r2SCAN+U gives MgV4O10 [P-1] a valence band edge splitting ΔE_v between spin channels of 1.54 eV and a fully spin-polarised energy range at the bottom of the conduction band of 0.51 eV. r2SCAN and r2SCAN+rVV10 predicts that WS2 [P-6m2] (remark: signs depend on the cell's orientation) has a Pockels tensor component r22 (electronic part) of -0.15 pm/V. HSE predicts that electrons in TbSb [Fm-3m] has a largest ratio of power factor to scattering time at 300 K of 0.98 ×10¹⁰ W/(m K² s), a largest ratio of power factor to scattering time at 600 K of 3.8 ×10¹⁰ W/(m K² s) and a largest ratio of power factor to scattering time at 900 K of 8.5 ×10¹⁰ W/(m K² s). r²SCAN gives Zr2RuPt3Si4 [P-4m2] a shear modulus of 72.4 GPa, an elastic modulus of 193 GPa, a negative ratio of transverse to axial strain of 0.34, a mass density of 10.2 g/cm^3, a hydrostatic bulk modulus of 197 GPa and an A^U of 0.43.